Simulation summary

| crystal | space group | case | functional | remark | result |
|---|---|---|---|---|---|
| BaPtAuAl5 | Imm2 | (100) surface, ending in BaPtAuAl5 over BaPtAuAl5 | r2SCAN | - | tensile surface stress averaged over directions 1.8 N/m |
| Nb2 Ru4 Zn3 | #164 | - | r2SCAN | - | nearest neighbours (Ru–Ru) 2.53 Å; nearest neighbours (Nb–Ru) 2.61 Å; nearest neighbours (Ru–Zn) 2.62 Å |
| Ag1 Sc1 Te2 | #160 | - | r2SCAN+rVV10 and r2SCAN | - | strongest infrared line 168 cm-1; strongest infrared line's intensity 1130 km/mol; total infrared intensity 1353 km/mol; highest polar longitudinal frequency 259 cm-1 |
| Sr8AuAs5 | I-4 | - | r2SCAN+rVV10 | - | elastic constant (C16) -2.9 GPa |
| Cu2 Ni1 Pt1 | #12 | - | r2SCAN | - | mean Bader basin volume (Ni) 10.7 Å³; mean Bader basin volume (Pt) 16.7 Å³; mean Bader basin volume (Cu) 10.8 Å³ |
| Sc4AsPS2 | P2/m | - | r2SCAN | - | resistivity times mean free path along worst axis 15.3 ×10⁻¹⁶ Ω m² |
| Cr1 In1 Na2 O4 | #10 | - | r2SCAN+U shifted to the HSE06 gap | - | onset of direct absorption at 1 per μm 4.65 eV; calculated onset above band gap 0.40 eV; onset of direct absorption at 10 per μm 5.05 eV; direct absorption at 589 nm 0.00 per μm; efficiency of an ideal solar cell 0.5 μm thick by direct absorption 0.0 % |
| Y3GaS6 | Cmc21 | Zr on Y's site, site 4a at 0 0.1 0 | HSE06 | - | transition level above valence band (+1/0) 2.54 eV; transition level below conduction band (+1/0) 0.55 eV; transition level above valence band (0/-1) 2.60 eV; transition level below conduction band (0/-1) 0.50 eV |
| Al2 Ga5 Sc5 | #12 | - | r2SCAN | - | interband ε2 (0.5 eV) 69; interband ε2 (0.75 eV) 50; interband ε2 (1 eV) 37; interband ε2 (1.25 eV) 27; interband ε2 (1.5 eV) 21; interband ε2 (2 eV) 19 |
| (001)-oriented Cu2 Ge1 Hg1 Se2 Te2 surface | #5 | - | r2SCAN+rVV10 | - | surface energy 0.49 J/m² |
| B2 Mo3 | #127 | - | r2SCAN | - | plasma energy 5.8 eV; root mean square Fermi speed 0.57 ×10⁶ m/s; states of both spins at Fermi level 0.46 per eV per atom; electron phonon coupling lambda 0.67; transport electron phonon coupling 0.67; phonon energy below which half of the transport coupling lies 24 meV |
| B2 O6 Sr2 Zn1 | #12 | - | r2SCAN shifted to the HSE06 gap | - | refractive index at long wavelengths 1.75; electronic permittivity 3.06; refractive index at 589 nm 1.77; birefringence at long wavelengths 0.062; birefringence at 589 nm 0.064; Abbe number 65 |
| Ce1 I6 Na2 Tl1 | #146 | - | r2SCAN+U | - | electrons per atom (filled shells, Tl 6s) 2.0; band centre from the valence band top (filled shells, Tl 6s) -3.96 eV; electrons per atom (filled shells, Tl 6p) 0.9; electrons per atom (filled shells, Ce 5d) 1.7; electrons per atom (filled shells, Ce 4f) 1.2; band centre from the valence band top (filled shells, Ce 4f) -0.07 eV |
| O1 P1 Tb1 Zn1 | #166 | - | r2SCAN | - | volume 16.5 Å³ per atom |
| Ge1 La1 Pd1 Sn1 | #63 | - | r2SCAN | - | colour CIELAB (L*) 75; colour CIELAB (a*) -1; colour CIELAB (b*) 1; colour CIELAB (C*) 2 |
| As4 Ca1 Mg5 | #164 | - | HSE06 | - | calculated band gap 1.64 eV |
| a-Ga₀.₅₃Zn₀.₃₃W₀.₁₄O₁.₅₅ | - | - | r2SCAN+rVV10 | a learned potential made the glass; this method failed its lab check; its conductivities tend to be low | Allen-Feldman thermal conductivity at 300 K 0.715 W/(m K); thermal diffusivity at 300 K 0.290 mm²/s |
| Ca1 Pa1 S4 Tl2 | #10 | - | r2SCAN+rVV10 | - | mean Bader basin volume (Tl) 30.0 Å³; mean Bader basin volume (Ca) 13.3 Å³; mean Bader basin volume (Pa) 20.1 Å³; mean Bader basin volume (S) 29.5 Å³ |
| LiOH·H₂O | #40 | - | r2SCAN+rVV10 | - | net magnetic moment 0.00 μB per atom |
| KCuZrTeS2 | Cmcm | - | r2SCAN+rVV10 | - | absorption of a small sphere in water (400 to 700 nm) 13 μm²/μm³; absorption of a small sphere in water (700 to 1350 nm) 1.1 μm²/μm³ |
| W3Ga | Pm-3n | Al substituting for Ga, 1 in 8 | r2SCAN | - | lattice constant a 4.973 Å; mean distance from the doped site to its 12 nearest neighbours 2.777 Å; change in volume per atom 0.031 % |
| Ba1 Cl2 O4 Sb2 Sr1 | #38 | - | r2SCAN | - | density 5.005 g/cm³; mean distance to the nearest neighbour 2.402 Å; lattice constant a 5.497 Å; lattice constant b 5.757 Å; lattice constant c 12.65 Å; mean distance from Sr to its 4 nearest neighbours 2.564 Å |
| C5 Cu1 N6 O1 Os1 | #107 | - | LAK | doubtful: it includes the strain energy of another functional's geometry | formation energy 0.18 eV per atom |
| Ra2GdUO6 | Fm-3m | - | HSE06 | - | calculated band gap 4.07 eV |